Simulation summary

Within r2SCAN, KNb5O13 in Pbcm is found to have a unit cell volume (76 atoms) of 1031 Å³.

Within MACE-MPA-0 (machine-learned potential), SnGaPt2 in Fdd2 is found to have a unit cell volume of 1216 Å³ and a number of atoms in the cell of 64.

Within PET-MAD-S 1.6+D3(BJ) (machine-learned potential), CdZnSSe in P3m1 is found to have a cell volume V (8 atoms) of 188.6 Å³.

Within LDA, ordered Ge0.75Si0.25 in P-4m2 is found to have a cell volume of 86.39 Å³, a number of atoms in the cell of 4 and a volume per atom of 21.60 Å³.

Within PBEsol, ordered Sc0.5In0.25Ga0.25N in R3m is found to have a cell volume V (hexagonal axes) of 265.1 Å³, a number of atoms in the cell of 24 and a volume per atom of 11.05 Å³.

Within r2SCAN+D3(BJ), gamma-GaSe in R3m is found to have a cell volume (hexagonal axes) of 294.4 Å³, a number of formula units Z of 6 and a volume per atom of 24.54 Å³.

Within PBE+D3(BJ), MgSbSe3 in R-3 is found to have a cell volume (hexagonal axes) of 772.9 Å³ and a number of atoms in the cell of 30.

Within PBEsol, Ag7Pt3 in C2/m is found to have a unit cell volume of 320.3 Å³ and a number of formula units Z of 2.